{"formula": "NaLi2Au3C6", "sg": "R32", "xc": "DFT-PBEsol", "cell volume V (hexagonal axes, Z = 3) [Å³]": 621.4}
{"formula": "cubic BiTe (bismuth telluride)", "sg": "Fm-3m", "xc": "PET-OMAD-S (machine-learned potential)", "cell volume V [Å³]": 260.6, "number of atoms in the cell": 8}
{"formula": "tetragonal YCuAs2 (yttrium copper arsenide)", "sg": "P4/nmm", "xc": "optB86b-vdW", "cell volume V (8 atoms) [Å³]": 148.2, "volume per atom [Å³]": 18.53}
{"formula": "LiBiO3", "sg": "R-3", "xc": "MACE-MPA-0 (machine-learned potential)", "cell volume V (hexagonal axes) [Å³]": 390.2, "number of atoms in the cell": 30}
{"formula": "triclinic (BF3)(SOClF)(CF4)2", "sg": "P1", "xc": "r²SCAN+D4", "cell volume V (18 atoms) [Å³]": 272.2}
{"formula": "monoclinic Rb4IrO4 (rubidium iridium oxide)", "sg": "C2/m", "xc": "DFT (r2SCAN)", "cell volume V (18 atoms) [Å³]": 387.0}
{"formula": "cubic MgO (magnesium oxide)", "sg": "F-43m", "xc": "PBEsol+U", "cell volume V [Å³]": 95.70, "number of atoms in the cell": 8, "volume per atom [Å³]": 11.96}
{"formula": "triclinic CrMoO5 (chromium molybdenum oxide)", "sg": "P-1", "xc": "r²SCAN+rVV10", "cell volume V (Z = 2) [Å³]": 185.1}
{"formula": "CsRbAgCl7", "sg": "I-4m2", "xc": "TM", "cell volume V [Å³]": 581.7, "number of atoms in the cell": 20, "volume per atom [Å³]": 29.08}
{"formula": "Ca2RhAgN", "sg": "P4/mmm", "xc": "r²SCAN+D3(BJ)-ATM", "cell volume V [Å³]": 94.41, "number of atoms in the cell": 5, "volume per atom [Å³]": 18.88}
{"formula": "orthorhombic Pb2ZrSnO6 (lead zirconium tin oxide)", "sg": "Amm2", "xc": "DFT (r2SCAN)", "cell volume V [Å³]": 285.3, "number of atoms in the cell": 20}
{"formula": "Hf2CSb2", "sg": "P-3m1", "xc": "r²SCAN+rVV10", "cell volume V [Å³]": 103.9, "number of atoms in the cell": 5}
{"formula": "tetragonal RbMgAgTe2 (rubidium magnesium silver telluride)", "sg": "I-4m2", "xc": "TM", "cell volume V (10 atoms) [Å³]": 306.9}
{"formula": "BiSb3Te6", "sg": "R3m", "xc": "PET-MAD-S 1.6+D3(BJ) (machine-learned potential)", "cell volume V (hexagonal axes, Z = 3) [Å³]": 1001}
{"formula": "tetragonal intermetallic Ti2Tc", "sg": "I4/mmm", "xc": "DFT (r2SCAN)", "cell volume V [Å³]": 95.28, "number of formula units Z": 2}
{"formula": "orthorhombic Sr2PtB10 (strontium platinum boride)", "sg": "Pbam", "xc": "HSEsol", "cell volume V (26 atoms) [Å³]": 280.8}